Computed values

* MoRu (#164): SevenNet-l3i5 (machine-learned potential) volume of the conventional unit cell 121.9 Å³, number of atoms in the cell 8, volume per atom 15.23 Å³
* Pb3ZnSe4 (#38): r²SCAN volume of the conventional unit cell 454.0 Å³, number of formula units Z 2